First-principles data

orthorhombic DyMnB4 (Pbam, orthorhombic) by DFT-r2SCAN -> elastic constant (C11) 510 GPa, elastic constant (C12) 62.5 GPa, elastic constant (C13) 74.2 GPa, elastic constant (C22) 501 GPa, elastic constant (C23) 70.5 GPa, elastic constant (C33) 344 GPa
BaMg3La2 (P4/mmm), -4.5% uniaxial strain along [110] by HISS -> lowest optical phonon at the zone centre (negative if imaginary) 54.51 cm⁻¹
rhombohedral KAgF6 (R-3m, rhombohedral) by PET-MAD-S 1.6+D3(BJ) (machine-learned potential) (remark: without LO-TO splitting) -> highest zone-center phonon 609 cm⁻¹
orthorhombic LaMnGaO5 (Pbam, orthorhombic) by DFT-HSE06 -> calculated least direct gap 3.32 eV